DFT results

## La3ZnGe (space group P-1)
r²SCAN results
PDOS(E_F) of lanthanum 5d orbitals per eV per atom of La: 0.92
PDOS(E_F) of lanthanum 4f orbitals per eV per atom of La: 0.094
PDOS(E_F) of zinc 3d orbitals per eV per atom of Zn: 0.012
PDOS(E_F) of germanium 4s orbitals per eV per atom of Ge: 0.016
PDOS(E_F) of germanium 4p orbitals per eV per atom of Ge: 0.24

## Ga2Mo (space group Cmcm, No. 63)
r²SCAN results
wavelength of the dip in reflectivity: 690 nm
reflectance R(λ_dip): 42 %